DFT results

Q: What does PBEsol give for Pt2CdZnMg2O8 [Imm2, #44] (uniaxial strain ∥ [010]: +1%, transverse dimensions constant)?
A: The minimum optical phonon frequency ω_min at the Γ point (imaginary modes negative) is 104.4 cm-1.

Task: estimate the PBEsol result for In3AlAsSb3 [Pmm2, #25].
Answer: minimum optical phonon frequency ω_min at the Γ point (imaginary modes negative) 35.01 cm-1

Task: estimate the PBEsol result for CdK2SiO4 [I-4, #82].
Answer: minimum optical phonon frequency ω_min at the Γ point (imaginary modes negative) 60.82 cm-1, average electronic part of the relative permittivity 3.030, static refractive index n(0) averaged over directions 1.740 and Δn (ne − no) -0.027

Q: What does r2SCAN give for Sc3LaN4 [P-43m, #215]?
A: The minimum optical phonon frequency ω_min at the Γ point (imaginary modes negative) is 154.8 cm-1, the mean phonon thermal conductivity κph at a temperature of 300 K is 23.60 W m⁻¹ K⁻¹ and the directionally averaged lattice thermal conductivity at 300 K without isotope scattering is 23.61 W m⁻¹ K⁻¹.

Task: estimate the PBEsol result for In4BAs5 [R3m, #160] (lattice fixed to that of In4BSb5).
Answer: minimum optical phonon frequency ω_min at the Γ point (imaginary modes negative) -63.15 cm-1

Q: What does SevenNet-0 (machine-learned potential) give for SnHgCu2Se2Te2 [Fmm2, #42] ([010] axis strained uniaxially by -1%)?
A: The minimum optical phonon frequency ω_min at the Γ point (imaginary modes negative) is 31.06 cm-1.

As measured, unstrained Y2Si2O7 (phase not stated) has a refractive index of 1.731 (at 589 nm, least principal value).
Task: estimate the PBEsol result for β-Y2Si2O7 [C2/m, #12] ((100)-plane biaxial strain: -0.75%).
Answer: minimum optical phonon frequency ω_min at the Γ point (imaginary modes negative) 109.0 cm-1, average electronic part of the relative permittivity 3.293 and static refractive index n(0) averaged over directions 1.815

Q: What does HSE06 give for W3S8O [Cmmm] (at 4 GPa)?
A: The minimum optical phonon frequency ω_min at the Γ point (imaginary modes negative) is -512.2 cm-1.